First-principles data

Crystal	Symmetry	Case	Method	Remark	Result
Pb4As2O	No. 107	-	PBEsol	without LO-TO splitting	top zone-centre optical mode 297 cm⁻¹
ordered TlI0.4Cl0.6	No. 12	-	r²SCAN+rVV10	-	conduction-band density-of-states effective mass 0.48 m₀; effective DOS Nc (T = 300 K) 8.3e+18 per cm³; E_CB2 − E_CB1 1.02 eV; hole effective mass 0.69 m₀; DOS effective mass m*_DOS (holes) 0.99 m₀; effective DOS Nv (T = 300 K) 2.5e+19 per cm³
Ca4Al6O13	No. 217	-	r2SCAN	-	minimum Al–O interatomic distance 1.75 Å; minimum Ca–O interatomic distance 2.26 Å
Ca2NiPt4Ge3	P-4m2	-	r2SCAN	-	unscreened intraband plasma energy 3.63 eV; minimum unscreened ħω_p over polarizations 2.72 eV; lowest plasmon frequency 14.49 eV; plasmonic quality factor −ε1/ε2 at 633 nm 0.55; solar absorptance at zero transmittance 40 %; visible light transmittance of a 10 nm film 32 %
CaCd3O4	No. 221	-	r²SCAN shifted to the HSE06 gap	-	static index of refraction (electronic only) 2.16; high-frequency relative permittivity 4.67; real part of the complex refractive index at 589 nm 2.29; direct absorption onset at α = 1 μm⁻¹ 2.44 eV; calculated onset–gap separation (E_onset − E_gap) 1.21 eV; direct absorption onset at α = 10 μm⁻¹ 3.38 eV
(VxNb1−x)2O5 (x = 0.75)	No. 15	randomly substituted solid solution	HSE06	-	band gap from the valence band maximum to the conduction band edge near k = (0.75, 0, −0.37) 2.98 eV; Ec(k) − E_VBM at zone-boundary k = (1, 0, 0) 2.99 eV; Ec(k) − E_VBM at zone-boundary k = (0.5, 0.5, 0) 3.34 eV; band gap from the valence band maximum to the conduction band edge near k = (0.1, 0.45, 0.04) 3.36 eV; band gap from the valence band maximum to the conduction band edge near k = (0, 0.55, 0) 3.37 eV
In4B6O15	R3	holes	HSE06 + spin-orbit coupling	-	Seebeck coefficient at 900 K and a carrier concentration of 1e+18 cm⁻³ 754 μV/K; Seebeck coefficient at 900 K and a carrier concentration of 1e+19 cm⁻³ 556 μV/K; Seebeck coefficient at 900 K and a carrier concentration of 1e+20 cm⁻³ 357 μV/K; Seebeck coefficient at 900 K and a carrier concentration of 1e+21 cm⁻³ 152 μV/K
UBi2O6	No. 164	-	HSEsol	-	calculated direct gap Eg,dir 3.229 eV
Rb2CaGeI6	No. 225	-	r2SCAN	-	non-SOC r2SCAN band gap 2.98 eV
CaIrB	P-6m2	-	r2SCAN	-	intraband plasma frequency 5.12 eV; rms electron group velocity at EF 7.12 ×10⁵ m/s; product of electrical resistivity ρ and carrier mean free path λ 15.2 ×10⁻¹⁶ Ω m²; minimum unscreened plasma frequency 2.71 eV; ωp,max 5.97 eV; ρλ product along the best axis 12.0 ×10⁻¹⁶ Ω m²
Cmcm Sr2Ta2O7(010) on I4mm BaSrTi2O6(100) [perovskite (110)]	-	-	r²SCAN+rVV10	-	work of interfacial separation 0.95 J/m2; shortest film–substrate distance 2.40 Å; interfacial dipole energy -0.85 eV
Cu2InBSe4(102) slab	No. 82	terminated by half a layer of Se, with Se and Cu2InBSe2 beneath, from the bulk band edges	r2SCAN	-	surface IP 5.2 eV
Fe11Ge5	No. 123	-	r2SCAN	-	magnetic moment per atom 1.8 Bohr magnetons per atom
ZnGa2Se4 (100)/cubic La2O3 (110) junction	-	-	r²SCAN+rVV10	-	work of interfacial separation 0.261 J/m2; shortest film–substrate distance 1.84 Å; interfacial dipole energy 1.30 eV
MgAl2SiN4	No. 121	nickel-for-magnesium substitution	r²SCAN with HSE06 band edges	-	ZPL energy for electron capture by the +1 charge state 2.95 eV; lattice relaxation energy for electron capture by the +1 charge state 0.63 eV; mean phonon energy ħω for electron capture at q = +1 77 meV; Huang–Rhys factor (lower bound) for electron capture in the +1 charge state 8.3; classical activation energy for non-radiative electron capture by a centre of charge +1 2.12 eV; free-to-bound emission peak (radiative electron capture, initial q = +1) 2.31 eV
SrMg3Ga2	No. 12	-	r2SCAN	-	N_4d(EF) of Sr in states/(eV·Sr atom) 0.37; N_4s(EF) of Ga in states/(eV·Ga atom) 0.023; N_4p(EF) of Ga in states/(eV·Ga atom) 0.63